r2SCAN + SOC predicts that C<sub>18</sub>H<sub>28</sub>MnN<sub>6</sub>O<sub>2</sub>S<sub>2</sub> (space group P-1) has a spin magnetization μ₀M of 0.11 T.